First-principles data

B$_{4}$HfNb$_{2}$ in #71
functional: OFR2
unit-cell volume: 149.3 Å³
number of atoms in the cell: 14